Calculated properties

Crystal; Space group; Theory; Result
cadmium zinc selenide Cd2ZnSe3; Imm2; DFT-LDA; "volume of the conventional unit cell 305.7 Å³; number of formula units Z 2; volume per atom 25.47 Å³"
intermetallic Au3NiSn3; R-3; r2SCAN meta-GGA; volume of the conventional unit cell (hexagonal axes, Z = 6) 857.5 Å³
indium gallium antimonide In2GaSb3; I-4m2; MACE-MPA-0 (machine-learned potential); "volume of the conventional unit cell 407.0 Å³; number of formula units Z 2"
Pd2Sn2SeS5; Cm; rVV10; "volume of the conventional unit cell 491.7 Å³; number of formula units Z 2; volume per atom 24.59 Å³"
rhenium(III) bromide; P21/m; r2SCAN+rVV10; "volume of the conventional unit cell 707.5 Å³; number of atoms in the cell 24"
In2PAs; I-42d; PET-MAD-S 1.6+D3(BJ) (machine-learned potential); "volume of the conventional unit cell 426.2 Å³; number of formula units Z 4"
Rb2ZrSb2Te6; C2/m; r2SCAN+rVV10; volume of the conventional unit cell (Z = 2) 839.5 Å³
indium gallium arsenide In2GaAs3; P3m1; MACE-MPA-0 (machine-learned potential); "volume of the conventional unit cell (12 atoms) 334.0 Å³; volume per atom 27.83 Å³"
scandium aluminum titanium oxide ScAlTiO5; P-1; r2SCAN meta-GGA; volume of the conventional unit cell (16 atoms) 164.8 Å³
MgSnO3; R32; DFT (PBEsol); "volume of the conventional unit cell (hexagonal axes) 339.4 Å³; number of atoms in the cell 30"
CsSrCO3F; P-6m2; SevenNet-l3i5 (machine-learned potential); "volume of the conventional unit cell 127.5 Å³; number of formula units Z 1"
intermetallic Hf3RhFe2Al3; P-62m; optPBE-vdW; volume of the conventional unit cell (9 atoms) 144.8 Å³
Pb3Si4C2Ge5; R3m; r2SCAN meta-GGA; "volume of the conventional unit cell (hexagonal axes) 921.0 Å³; number of formula units Z 3"
β-Ga2O3; C2/m; DFT (PBEsol); "volume of the conventional unit cell (Z = 4) 211.6 Å³; volume per atom 10.58 Å³"
tantalum telluride Ta2Te5; I4/mmm; DFT (PBE); volume of the conventional unit cell (Z = 2) 705.6 Å³
Mo2P3; C2/m; r2SCAN meta-GGA; "volume of the conventional unit cell 310.8 Å³; number of formula units Z 4; volume per atom 15.54 Å³"